## GaFeMn [P6_3/mmc]
DFT (r2SCAN) results
formation enthalpy: -0.10 eV/atom

## vacancy-ordered double perovskite caesium hexachloroplatinate, (111) facet, Cs-terminated, with 3 Cl beneath, from the bulk band edges
r2SCAN+rVV10 results
surface EA: 4.56 eV

## Sn2La4O [I4/mmm]
DFT (r2SCAN) results
La 5d partial density of states at the Fermi level per eV per La atom: 0.63
La 4f partial density of states at the Fermi level per eV per La atom: 0.075
Sn 5s partial density of states at the Fermi level per eV per Sn atom: 0.003
Sn 5p partial density of states at the Fermi level per eV per Sn atom: 0.16
O 2p partial density of states at the Fermi level per eV per O atom: 0.014

## La2N2Se [C2/c], (001) facet, terminated by half a plane of Se, with La beneath, from the bulk band edges
hybrid DFT (HSE06) results
surface EA: 1.38 eV